First-principles data

crystal; space group; functional; band gap with spin-orbit coupling in HSE06 [eV]; spin splitting at the valence edge in HSE06 [meV]; linear coefficient of the valence edge's spin splitting in HSE06 [eV Å]; share of Rashba's pattern in the valence edge's spins in HSE06 [%]; spin splitting at the conduction edge in HSE06 [meV]; linear coefficient of the conduction edge's spin splitting in HSE06 [eV Å]
CsBi(CO₃)₂; #4; HSE06 with spin-orbit coupling; 4.46; 1; 0.04; 0.00; 550; 1.83